{"formula": "ScMgRh", "sg": "I4mm", "xc": "r²SCAN", "states at the Fermi level [per eV per atom]": 0.20}
{"formula": "CaNi2Cu10", "sg": "Fmmm", "xc": "r²SCAN", "states at the Fermi level [per eV per atom]": 0.39}
{"formula": "IrPt5", "sg": "Cmmm, #65", "xc": "r²SCAN", "states at the Fermi level [per eV per atom]": 1.62}
{"formula": "Hf2Zr3Co2", "sg": "C2/m, #12", "xc": "r²SCAN", "states at the Fermi level [per eV per atom]": 0.97}
{"formula": "Y6TeSe2S3", "sg": "C2/m", "xc": "r²SCAN", "states at the Fermi level [per eV per atom]": 0.32}
{"formula": "YMnAl11", "sg": "C2/m, #12", "xc": "r²SCAN", "states at the Fermi level [per eV per atom]": 0.40}
{"formula": "rhodium diantimonide", "sg": "Pnnm, #58", "xc": "r²SCAN", "states at the Fermi level [per eV per atom]": 0.23}
{"formula": "SrLa2YFe", "sg": "P4/mmm", "xc": "r²SCAN", "states at the Fermi level [per eV per atom]": 0.75}
{"formula": "La3AlGe", "sg": "Fmmm", "xc": "r²SCAN", "states at the Fermi level [per eV per atom]": 0.55}
{"formula": "Co3Ta2Se8", "sg": "Pbam, #55", "xc": "r²SCAN", "states at the Fermi level [per eV per atom]": 0.20}
{"formula": "Pd7Se4", "sg": "P2_12_12, #18", "xc": "r²SCAN", "states at the Fermi level [per eV per atom]": 0.44}
{"formula": "Ti2IrAu2", "sg": "Cmmm, #65", "xc": "r²SCAN", "states at the Fermi level [per eV per atom]": 0.69}